## amorphous Te78Ge13Sb9
r2SCAN+rVV10 results
remark: a learned potential made the glass
phonon entropy at 300 K: 6.00 k_B per atom
energy of zero-point motion: 17.7 meV/atom

## amorphous Te36As34Ge30
r2SCAN+rVV10 results
remark: a learned potential made the glass
phonon entropy at 300 K: 5.09 k_B per atom
energy of zero-point motion: 24.5 meV/atom

## amorphous Ta2O5-Nb2O5-GeO2 (molar ratio 49.1:26.3:24.6)
r2SCAN+rVV10 results
remark: a learned potential made the glass
phonon entropy at 300 K: 2.39 k_B per atom
energy of zero-point motion: 72.7 meV/atom

## amorphous HfO2-Al2O3 (molar ratio 68.4:31.6)
r2SCAN+rVV10 results
remark: a learned potential made the glass
phonon entropy at 300 K: 2.06 k_B per atom
energy of zero-point motion: 77.9 meV/atom